First-principles data

Task: estimate the DFT (r2SCAN) result for Os3ReNd2B4 [C2].
Answer: cell volume V (20 atoms) 303.4 Å³

Task: estimate the hybrid DFT (HSE06) result for Zr2MgN [C2/m] (remark: doubtful).
Answer: cell volume (8 atoms) 143.2 Å³

Q: What does DFT (r2SCAN) give for Zn6Te5Se [I222]?
A: The volume of the unit cell is 601.2 Å³ and the number of atoms in the cell is 24.

Task: estimate the PET-OMat-S (machine-learned potential) result for MAX-phase InZr2N.
Answer: unit cell volume (8 atoms) 141.5 Å³

Q: What does DFT (PBEsol) give for Al4GaAs5 [Imm2]?
A: The volume of the unit cell is 457.9 Å³ and the number of formula units Z is 2.

Q: What does DFT (PBEsol) give for GaAgMg2S4 [Fmm2]?
A: The unit cell volume (Z = 4) is 694.6 Å³ and the volume per atom is 21.71 Å³.

Q: What does hybrid DFT (HSE06) give for PbRuLaSi [P2_1/m]?
A: The conventional cell volume is 177.2 Å³ and the number of atoms in the cell is 8.

Task: estimate the DFT (PBEsol) result for YAuCu [I4mm].
Answer: unit-cell volume 112.2 Å³, number of atoms in the cell 6 and volume per atom 18.71 Å³

Q: What does PET-OMAD-S (machine-learned potential) give for GeBiGaTe4 [P2]?
A: The volume of the unit cell (Z = 2) is 431.0 Å³.

Task: estimate the r2SCAN+rVV10 result for Mg2La2Te5 [P-4m2].
Answer: conventional cell volume 624.1 Å³ and number of atoms in the cell 18

Task: estimate the DFT (PBEsol) result for kieserite-type MgH2SeO5.
Answer: volume of the unit cell (Z = 4) 387.0 Å³

Task: estimate the SevenNet-0 (machine-learned potential) result for SrCaS4 [P2/c].
Answer: volume of the conventional unit cell 304.3 Å³ and number of formula units Z 2

Q: What does SevenNet-l3i5 (machine-learned potential) give for Mn6N [P-31m]?
A: The unit cell volume (Z = 1) is 73.46 Å³.

Q: What does MACE-MPA-0 (machine-learned potential) give for AlLaO3 [Imma]?
A: The unit-cell volume (20 atoms) is 223.5 Å³.

Task: estimate the r2SCAN+rVV10 result for InLiLaNaCl6 [R3].
Answer: cell volume V (hexagonal axes, Z = 3) 821.7 Å³

Q: What does r2SCAN+rVV10 give for ReTe2 [F-43m]?
A: The unit-cell volume is 1185 Å³, the number of formula units Z is 16 and the volume per atom is 24.69 Å³.

Task: estimate the r2SCAN+SOC result for B3Al2P2Sb3 [R3m].
Answer: volume of the unit cell (hexagonal axes) 574.9 Å³ and number of atoms in the cell 30

Task: estimate the DFT (PBE) result for Ag2GeO2 [C2/c].
Answer: cell volume V 332.5 Å³, number of formula units Z 4 and volume per atom 16.63 Å³

Task: estimate the PET-OMAD-S (machine-learned potential) result for PdLi4 [Immm].
Answer: volume of the conventional unit cell 156.9 Å³ and number of atoms in the cell 10

Task: estimate the DFT (PBEsol) result for PbSc4AsTe2 [P2/m].
Answer: conventional cell volume (Z = 1) 189.0 Å³ and volume per atom 23.62 Å³

Q: What does DFT (r2SCAN) give for Ag6LaBa2 [P6/mmm]?
A: The cell volume V (Z = 1) is 250.2 Å³.

Task: estimate the DFT (PBEsol) result for Cs3BS2O [Pm].
Answer: conventional cell volume (Z = 2) 626.3 Å³ and volume per atom 44.74 Å³

Task: estimate the PBE+D3(BJ) result for AlGaP2 [P3m1].
Answer: unit cell volume 81.21 Å³, number of formula units Z 1 and volume per atom 20.30 Å³

Q: What does DFT (r2SCAN) give for Mo6V12Ti [P-1]?
A: The unit cell volume (Z = 1) is 268.9 Å³.

Q: What does DFT (PBEsol) give for MoZr2MgN4 [I-4m2]?
A: The cell volume V (Z = 2) is 173.1 Å³.

Q: What does DFT (PBE) give for Ga3LiNa2S3Se3 [P31m]?
A: The cell volume V (12 atoms) is 240.8 Å³ and the volume per atom is 20.07 Å³.

Q: What does r2SCAN+rVV10 give for SnCoLu [Pnma]?
A: The volume of the unit cell is 234.1 Å³ and the number of atoms in the cell is 12.

Q: What does DFT (r2SCAN) give for NpSe2 [Cmcm]?
A: The cell volume V is 307.4 Å³ and the number of atoms in the cell is 12.

Q: What does DFT (r2SCAN) give for BeLu2SiO6 [P2_1/c]?
A: The volume of the unit cell is 184.0 Å³ and the number of atoms in the cell is 20.

Q: What does DFT (r2SCAN) give for Al4Pt3Mn4 [P4/mmm]?
A: The volume of the conventional unit cell (11 atoms) is 166.4 Å³.

Task: estimate the DFT (r2SCAN) result for MoZn2YO6 [P2_1/c].
Answer: unit cell volume 530.8 Å³ and number of atoms in the cell 40

Task: estimate the DFT (PBEsol) result for GeSi5N8 [I-4].
Answer: unit cell volume 276.6 Å³ and number of formula units Z 2